At the HSE06 level, HgNa₂Se₄Si [I4̄2m, tetragonal] shows a lowest zone-centre optic mode frequency (negative when imaginary) of 35.67 1/cm.

According to r²SCAN, Fe₆InLaPd₂Sb₂₄ [R3̄, rhombohedral] has an E_form of -0.13 eV/atom.